Calculated properties

At the r²SCAN+rVV10 level, trigonal Y$_2$CBr$_2$ in P$\bar{3}$m1 shows an electron effective mass of 0.52 electron masses.
According to OFR2, tetragonal AgSc$_4$AlSe$_8$ in P$\bar{4}$2m (uniaxial strain ε = +1.2% along [100]) has an electron effective mass of 2.71 electron masses.
At the r²SCAN+D3(BJ) level, monoclinic Sr$_2$Ca$_2$SiGeO$_8$ in C2 shows an electron effective mass of 0.44 electron masses.
At the r²SCAN+U level, tetragonal Ni$_2$PdF$_6$ in P4$_2$/mnm shows an electron effective mass of 3.70 electron masses.